1. orthorhombic SnGeO$_4$ (110) (Cmmm, no. 65): r²SCAN+rVV10 surface energy 1.55 J m-2
2. Ca2In2O5 (Pnma), (141) surface: r2SCAN meta-GGA surface energy 1.26 J m-2
3. In3SbSe3 (Pm), (001) surface: r²SCAN+rVV10 (remark: may be polar) surface energy 0.46 J m-2
4. orthorhombic Sc$_3$NiC$_4$ (114) (Immm, no. 71), ISPIN = 1: r2SCAN meta-GGA surface energy 1.97 J m-2
5. chalcopyrite ZnSnAs2 (I-42d), (101) surface: r2SCAN meta-GGA surface energy 0.66 J m-2
6. tetragonal Hf$_4$MoGe$_3$ (101) (I4/mcm, no. 140), film thickness 9.3 Å: MACE-MPA-0 (machine-learned potential) surface energy 1.77 J m-2
7. Fe2Co3Ni4 (C2/m), (001) surface, 10.5 Å film: r²SCAN+rVV10 surface energy 2.83 J m-2
8. ScZr7Ru (R3), (0001) surface: r2SCAN meta-GGA surface energy 1.67 J m-2